At the PBEsol+DMFT level, PtSn₂VSe₈ (P3m1, trigonal) (-0.8% [0001] uniaxial strain) shows an electronic heat capacity coefficient γ of 64.33 mJ/(mol K²).
According to PBEsol+DMFT, CuNiTe(001) surface (P4/nmm, tetragonal) (11.5 Å slab) has an electronic heat capacity coefficient γ of 6.822 mJ/(mol K²).